r2SCAN+rVV10 predicts that Sr9Sb3N2 [P-3m1] has a spectral position of the reflectivity minimum of 690 nm and a reflectance at the dip of 13 %.
r2SCAN+rVV10 shifted to the HSE06 gap predicts that C36H16F10O2 [P-1, triclinic] has a calculated blueshift of the absorption onset from the bandgap of 0.01 eV, a direct absorption onset at α = 10 μm⁻¹ of 2.43 eV, an α_dir(589 nm) of 0.00 per μm and a η_max of an ideal 0.5 μm thick solar cell (direct transitions only) of 13.8 %.